{"formula": "CsCl-type CeHg", "sg": "Pm-3m, cubic", "xc": "DFT (r2SCAN)", "crystallographic density D_x [g/cm^3]": 9.87}
{"formula": "MnPb", "sg": "P213, cubic", "xc": "DFT (r2SCAN)", "crystallographic density D_x [g/cm^3]": 9.727, "nearest-neighbor distance averaged over all atoms [Å]": 2.960, "length of lattice vector a [Å]": 5.636, "avg. NN distance at the Pb site (13 neighbors) [Å]": 3.237}
{"formula": "Ge2TaNb3Te8", "sg": "P1, triclinic", "xc": "r2SCAN+rVV10", "crystallographic density D_x [g/cm^3]": 7.30, "decomposition energy (negative if stable) [meV per atom]": -1, "energy of cohesion [eV atom⁻¹]": 4.58}
{"formula": "PbYAuO5", "sg": "P4212", "case": "no spin", "xc": "r2SCAN+rVV10", "crystallographic density D_x [g/cm^3]": 9.44, "energy of cohesion [eV atom⁻¹]": 4.92}
{"formula": "Ge3Te2Se", "sg": "C2/m, monoclinic", "xc": "r2SCAN+rVV10", "crystallographic density D_x [g/cm^3]": 6.17}
{"formula": "amorphous Al51Ta49 oxide", "xc": "r2SCAN+rVV10", "remark": "a learned potential made the glass", "mass density ρ_m [g/cm^3]": 5.84}
{"formula": "amorphous Ga17In13Te70", "xc": "r2SCAN+rVV10", "remark": "a learned potential made the glass", "dens. [g/cm^3]": 5.573, "Young's modulus (Y) [GPa]": 24.363, "average coordination number Z": 3.030, "average distance between bonded atoms [Å]": 2.769, "formation energy per atom [eV atom⁻¹]": -0.209}
{"formula": "TlAuS2", "sg": "Pmna, orthorhombic", "xc": "DFT (r2SCAN)", "crystallographic density D_x [g/cm^3]": 7.60, "decomposition energy (negative if stable) [meV per atom]": 10, "energy of cohesion [eV atom⁻¹]": 3.11}